Calculated properties

Compound  Space group  Method  Result
monoclinic MnVS₄  P2/m, no. 10  r2SCAN+rVV10  product of resistivity and electron mean free path along the least favourable axis 151 ×10⁻¹⁶ Ω m²; transport spin polarization P_t 97 %
Pd5PtCu6  Cmmm  r²SCAN  product of resistivity and electron mean free path along the least favourable axis 10.7 ×10⁻¹⁶ Ω m²
monoclinic BiSc₆Se₂S₃  C2/m, no. 12  r²SCAN  product of resistivity and electron mean free path along the least favourable axis 41.3 ×10⁻¹⁶ Ω m²
orthorhombic SrPd₅Sn₃  Cmcm, no. 63  r²SCAN  product of resistivity and electron mean free path along the least favourable axis 27.9 ×10⁻¹⁶ Ω m²
rhombohedral Sc₂Mn₂Fe₁₅  R-3m, no. 166  r²SCAN  product of resistivity and electron mean free path along the least favourable axis 19.9 ×10⁻¹⁶ Ω m²; transport spin polarization P_t 71 %
hexagonal close-packed nickel  -  r²SCAN  product of resistivity and electron mean free path along the least favourable axis 5.66 ×10⁻¹⁶ Ω m²; transport spin polarization P_t 26 %
Nd2Ni5B4  C2/m  r²SCAN  product of resistivity and electron mean free path along the least favourable axis 29.0 ×10⁻¹⁶ Ω m²
orthorhombic CaYPtAu  Amm2, no. 38  r²SCAN  product of resistivity and electron mean free path along the least favourable axis 18.8 ×10⁻¹⁶ Ω m²
tetragonal Ta₈Rh  I4/mmm, no. 139  r²SCAN  product of resistivity and electron mean free path along the least favourable axis 14.9 ×10⁻¹⁶ Ω m²
tetragonal HfTe  P4/nmm, no. 129  r2SCAN+rVV10  product of resistivity and electron mean free path along the least favourable axis 41.9 ×10⁻¹⁶ Ω m²
Ti2NbAu  P4/mmm  r²SCAN  product of resistivity and electron mean free path along the least favourable axis 12.5 ×10⁻¹⁶ Ω m²
orthorhombic MgGa₃Al  Cmce, no. 64  r²SCAN  product of resistivity and electron mean free path along the least favourable axis 15.3 ×10⁻¹⁶ Ω m²